Simulation summary

crystalline Rh$_3$Ir electrode on Al$_2$O$_3$, interfacial oxygen 7 nm⁻²; r²SCAN (remark: a learned potential made the glass; this method failed its lab check); effective metal work function 6.587 eV